Calculated properties

| compound | space group | functional | result |
|---|---|---|---|
| Ta | Im-3m | LDA | volume of the conventional unit cell 34.35 Å³; number of atoms in the cell 2 |
| C40 TiSi2 | P6222 | PET-OMAD-S (machine-learned potential) | volume of the conventional unit cell (Z = 3) 124.1 Å³; volume per atom 13.79 Å³ |
| CSi9 | R3m | PET-OMAD-S (machine-learned potential) | volume of the conventional unit cell (hexagonal axes) 539.6 Å³; number of atoms in the cell 30 |
| Ga3AuTi4 | P4/mmm | r2SCAN | volume of the conventional unit cell 126.0 Å³; number of atoms in the cell 8; volume per atom 15.75 Å³ |
| Zr4SnC2Bi | P-6m2 | r2SCAN | volume of the conventional unit cell 147.8 Å³; number of atoms in the cell 8 |
| Nb20Cs4S41 | R3m | r2SCAN+rVV10 | volume of the conventional unit cell (hexagonal axes, 195 atoms) 5004 Å³; volume per atom 25.66 Å³ |
| γ-CuTi | P4/nmm | PET-OMAD-S (machine-learned potential) | volume of the conventional unit cell 55.27 Å³; number of atoms in the cell 4 |
| LiInGaGeAs | R3m | r2SCAN+rVV10 | volume of the conventional unit cell (hexagonal axes, Z = 3) 322.8 Å³ |
| YKO2 | R-3m | r2SCAN | volume of the conventional unit cell (hexagonal axes) 192.2 Å³; number of atoms in the cell 12 |
| Fe7CoPdNi5 | P4mm | MACE-MPA-0 (machine-learned potential) | volume of the conventional unit cell (Z = 1) 165.6 Å³ |
| AlAgI3Br | Pnma | r2SCAN+rVV10 | volume of the conventional unit cell (24 atoms) 900.2 Å³ |
| L12 Pd3Pt | Pm-3m | EAM (force field) | volume of the conventional unit cell 58.51 Å³; number of formula units Z 1 |
| Ag2SrGeSi | I4mm | PBEsol | volume of the conventional unit cell (Z = 2) 201.7 Å³ |
| GaTiLa2S6 | Fm-3m | PBE | volume of the conventional unit cell 858.3 Å³; number of atoms in the cell 40 |
| Zn8HgCdSe6Te4 | C2 | r2SCAN | volume of the conventional unit cell 1048 Å³; number of atoms in the cell 40 |
| WPt5 | P2/m | vdW-DF2 | volume of the conventional unit cell (6 atoms) 103.2 Å³; volume per atom 17.20 Å³ |
| In4CdP4Se | R3m | optB86b-vdW | volume of the conventional unit cell (hexagonal axes, Z = 3) 795.6 Å³ |
| Ta2O5 | Pmmn | optB88-vdW | volume of the conventional unit cell 196.7 Å³; number of atoms in the cell 14; volume per atom 14.05 Å³ |
| InGa5Sb6 | P3m1 | r2SCAN+D3(BJ) | volume of the conventional unit cell (12 atoms) 352.4 Å³; volume per atom 29.37 Å³ |
| ScNb2O6 | P42/mnm | r2SCAN | volume of the conventional unit cell (Z = 2) 213.8 Å³; volume per atom 11.88 Å³ |
| diamond-cubic germanium | Fd-3m | r2SCAN | volume of the conventional unit cell (8 atoms) 182.6 Å³; volume per atom 22.82 Å³ |
| In2Cu4Au3 | C2/m | vdW-DF3-opt2 | volume of the conventional unit cell (Z = 2) 281.8 Å³ |
| IrMgY | Pnma | r2SCAN | volume of the conventional unit cell 244.9 Å³; number of formula units Z 4 |
| ZrYAs2 | R-3m | r2SCAN+SOC | volume of the conventional unit cell (hexagonal axes, Z = 3) 266.7 Å³ |